At the DFT-r2SCAN level, ordered Y2In0.5Ga0.5N (#187) shows a unit cell volume of 164.0 Å³ and a number of atoms in the cell of 8.

At the DFT-r2SCAN level, SrPdF6 (#166) shows a unit cell volume (hexagonal axes, 24 atoms) of 313.9 Å³ and a volume per atom of 13.08 Å³.

At the DFT-r2SCAN level, Ta6GeSi (Pm-3) shows a unit cell volume (8 atoms) of 134.8 Å³.

At the PET-OMat-S+D3(BJ) (machine-learned potential) level, GaBPSb (#24) shows a unit cell volume of 299.1 Å³ and a number of formula units Z of 4.

According to Tersoff (force field), GeSi13 (Cm) has a unit cell volume (Z = 2) of 565.8 Å³.

According to DFT-HSE06, Ga2AlSbTe3 (#8) has a unit cell volume (14 atoms) of 439.8 Å³.

At the DFT-HSE06 level, MnAgZnIn (#99) shows a unit cell volume (4 atoms) of 71.91 Å³ and a volume per atom of 17.98 Å³.

At the MACE-MPA-0 (machine-learned potential) level, Gd2O3 (#191) shows a unit cell volume (Z = 1) of 99.37 Å³.

According to DFT-r2SCAN, Y2Ir6B (#225) has a unit cell volume (36 atoms) of 551.9 Å³.

At the DFT-r2SCAN level, LiLaNi (Pnma) shows a unit cell volume (12 atoms) of 246.0 Å³.

According to MACE-MPA-0 (machine-learned potential), CuIn3P2Se2 (P-4m2) has a unit cell volume (8 atoms) of 208.3 Å³.

At the AM05 level, WPt2Al (#123) shows a unit cell volume (4 atoms) of 58.54 Å³.

According to PET-OMat-S (machine-learned potential), ordered In0.5Al0.5S (#2) has a unit cell volume of 210.0 Å³, a number of atoms in the cell of 8 and a volume per atom of 26.24 Å³.

According to DFT-r2SCAN, BiTiSe2 (C2/c) has a unit cell volume (16 atoms) of 397.9 Å³.

At the DFT-r2SCAN level, Ni2CoSe4 (#12) shows a unit cell volume (Z = 2) of 233.5 Å³.

At the vdW-DF2 level, Ti5Si3 (#193) shows a unit cell volume of 258.4 Å³ and a number of atoms in the cell of 16.

At the DFT-PBEsol level, Cu2PtAl3 (#123) shows a unit cell volume (6 atoms) of 81.19 Å³ and a volume per atom of 13.53 Å³.

According to SOGGA11, Hf4ZnGaO2 (#187) has a unit cell volume (Z = 1) of 127.1 Å³.

At the DFT-PBE level, cubic PbTiO3 (#221) shows a unit cell volume of 62.92 Å³ and a number of atoms in the cell of 5.

According to SevenNet-l3i5 (machine-learned potential), PtIrAl2 (#119) has a unit cell volume of 115.2 Å³ and a number of atoms in the cell of 8.

At the DFT-PBE level, Cd3Hg2S3Se2 (#160) shows a unit cell volume (hexagonal axes) of 834.7 Å³ and a number of formula units Z of 3.

According to revTPSS, ordered Y3Sc0.5In0.5N4 (#10) has a unit cell volume of 224.4 Å³ and a number of atoms in the cell of 16.

According to DFT-HSE06, Sr2BiNbO6 (C2/m) has a unit cell volume (Z = 2) of 293.6 Å³ and a volume per atom of 14.68 Å³.

At the DFT-r2SCAN level, KCuMoS4 (#5) shows a unit cell volume (Z = 2) of 351.8 Å³ and a volume per atom of 25.13 Å³.